Computed values

Calculations on TiPdNiIn (F-43m) with r2SCAN+rVV10 yield an electronic density of states near the Fermi level (within about 0.2 eV) of 0.807 states/eV per atom and an average band velocity magnitude at EF of 3.248 10⁵ m/s.
Calculations on PbSiC3 (R-3m) with r2SCAN-L yield an electronic density of states near the Fermi level (within about 0.2 eV) of 0.119 states/eV per atom.
Calculations on FeCo2Sn intermetallic (P4/mmm) (+0.8% isotropic strain within the (001) plane) with GGA-PBEsol yield an electronic density of states near the Fermi level (within about 0.2 eV) of 0.892 states/eV per atom, an average band velocity magnitude at EF of 2.465 10⁵ m/s, a spin polarisation near the Fermi level of -55.05 %, a largest atomic spin magnetic moment of 2.805 μB, an energy relative to the unstrained structure of 0.239 meV atom⁻¹ and a ⟨σ∥⟩ (tension positive) of 0.804 GPa.
Calculations on HfV2Ga4 (I4/mmm) with HSE03+SOC yield an electronic density of states near the Fermi level (within about 0.2 eV) of 0.272 states/eV per atom.